DFT results

Compound, Symmetry, System, Method, Remark, Result, measured
Ti2SnS5Se, "P3m1, no. 156", at the lattice parameters of Hf2SnS5Se, HSE06+D3(BJ), -, calculated band gap 0.82 eV, -
Zr2MoPd, "Fm-3m, no. 225", -, DFT-LDA, -, lowest optical-branch frequency at the BZ center (negative for an imaginary mode) 161.9 cm-1, -
Sr2AuP, "Fm-3m, no. 225", -, r²SCAN+rVV10 shifted to the HSE06 gap, -, "linear absorption coefficient (direct transitions, 589 nm) 48 per μm; ideal solar cell efficiency for a 0.5 μm thick absorber with direct absorption only 19.7 %", -
Li2Si, "R-3m, no. 166", p-type carriers, r²SCAN with spin–orbit coupling, "The undoped crystal's own electrons and holes change the coefficient by 10 μV/K or more up to 10²¹ per cm³ at 300 K, up to 10²¹ at 600 K and up to 10²¹ at 900 K, and the second set's often at heavier doping and lower temperature too. Those values, of which some even have their sign reversed, hang on the overlap, and on giving electrons and holes the same relaxation time. r2SCAN can close a real gap. HSE06 gives these bands no gap", Seebeck coefficient at 300 K and a carrier concentration of 1e+18 cm⁻³ -3 μV/K; Seebeck coefficient at 300 K and a carrier concentration of 1e+19 cm⁻³ -3 μV/K; Seebeck coefficient at 300 K and a carrier concentration of 1e+20 cm⁻³ -3 μV/K; Seebeck coefficient at 300 K and a carrier concentration of 1e+21 cm⁻³ -3 μV/K, -
Y3RhPt2ZnIn2, "Amm2, no. 38", -, r²SCAN, -, mean atoms-in-molecules (AIM) charge on Y 1.73 e; mean atoms-in-molecules (AIM) charge on Rh -1.30 e; mean atoms-in-molecules (AIM) charge on Pt -1.88 e; mean atoms-in-molecules (AIM) charge on Zn -0.12 e; mean atoms-in-molecules (AIM) charge on In -0.01 e, -
film of lanthanum borate (101) (Pnma) on Ba4As2O(001) (I4/mmm), -, -, r²SCAN+rVV10 with HSE06 band edges, -, ΔEv (LaBO3 relative to Ba4As2O) -3.73 eV; ΔEc (LaBO3 relative to Ba4As2O) 1.87 eV, -
CsGdCdSe3, "Cmcm, no. 63", -, r²SCAN, -, formation energy from the elements -1.60 eV per atom, -
ordered Sr0.8Ca0.2S, "I4/mmm, no. 139", -, rSCAN, doubtful: it includes the strain energy of another functional's geometry, formation energy from the elements -2.44 eV per atom, -
Bi2S5, "P2_1, no. 4", -, r²SCAN+rVV10, -, volume 24.1 Å^3/atom, -
Sr2GeS4, "Pnma, no. 62", -, r²SCAN+rVV10, -, E_hull 52 meV/atom; cohesive energy Ec 4.50 eV per atom; mass per unit volume 3.60 g/cm3, "Sr2GeS4 (monoclinic, P21/m): density = 3.56 g/cm³ (calculated from X-ray cell)"
YNiGa3Al, "Cmcm, no. 63", -, r²SCAN, -, density of electronic states at εF 0.31 per eV per atom, -
Ba2YbPuO6, "C2/m, no. 12", -, r²SCAN, -, μ_0M_s 0.29 T, -
HfMoS3Te, "P3m1, no. 156", -0.8% (0001) biaxial strain, rVV10, -, lowest optical-branch frequency at the BZ center (negative for an imaginary mode) 22.07 cm-1, -
Ge, -, substitutional As atom neighboring a substitutional C atom, HSE, -, binding energy of the complex for As_Ge⁺ + C_Ge⁰ → (As_Ge-C_Ge)⁺ (energy cost of separating the pair) -0.40 eV; binding energy of the complex for As_Ge⁺ + C_Ge⁰ + e⁻ → (As_Ge-C_Ge)⁰ (energy cost of separating the pair) -0.03 eV; binding energy of the complex for As_Ge⁺ + C_Ge⁰ + 2 e⁻ → (As_Ge-C_Ge)⁻ (energy cost of separating the pair) 0.14 eV, -
TiVCr, "Imma, no. 74", -, r²SCAN, -, Im ε_inter at ħω = 0.5 eV 67; Im ε_inter at ħω = 0.75 eV 59; Im ε_inter at ħω = 1 eV 46; Im ε_inter at ħω = 1.25 eV 35; Im ε_inter at ħω = 1.5 eV 40; Im ε_inter at ħω = 2 eV 40, -
Heusler LaAu2In, -, -, r²SCAN, -, R(450 nm) 31 %; R(550 nm) 63 %; R(633 nm) 74 %; R(650 nm) 74 %, -